First-principles data

1. Y2ScPt4Ga3 (space group P-4m2): r²SCAN abs. cross section per particle volume (small sphere in water, 400–700 nm) 21 μm²/μm³, abs. cross section per particle volume (small sphere in water, 700–1350 nm) 6.7 μm²/μm³
2. TiYAsO (space group No. 129): r²SCAN abs. cross section per particle volume (small sphere in water, 400–700 nm) 9.2 μm²/μm³, abs. cross section per particle volume (small sphere in water, 700–1350 nm) 11 μm²/μm³
3. CuIr3Ba2Sb4 (space group No. 115): r²SCAN abs. cross section per particle volume (small sphere in water, 400–700 nm) 25 μm²/μm³, abs. cross section per particle volume (small sphere in water, 700–1350 nm) 7.9 μm²/μm³
4. IrRuBaSi2 (space group No. 119): r²SCAN abs. cross section per particle volume (small sphere in water, 400–700 nm) 17 μm²/μm³, abs. cross section per particle volume (small sphere in water, 700–1350 nm) 6.9 μm²/μm³
5. Rh4Y3As4 (space group No. 71): r²SCAN abs. cross section per particle volume (small sphere in water, 400–700 nm) 13 μm²/μm³, abs. cross section per particle volume (small sphere in water, 700–1350 nm) 5.8 μm²/μm³
6. ZnNi2Ca2 (space group No. 71): r²SCAN abs. cross section per particle volume (small sphere in water, 400–700 nm) 19 μm²/μm³, abs. cross section per particle volume (small sphere in water, 700–1350 nm) 7.1 μm²/μm³
7. AlNb2ZrB8 (space group No. 191): r²SCAN abs. cross section per particle volume (small sphere in water, 400–700 nm) 13 μm²/μm³, abs. cross section per particle volume (small sphere in water, 700–1350 nm) 5.4 μm²/μm³
8. Fe2YbSi2 (space group No. 139): r²SCAN abs. cross section per particle volume (small sphere in water, 400–700 nm) 19 μm²/μm³, abs. cross section per particle volume (small sphere in water, 700–1350 nm) 6.4 μm²/μm³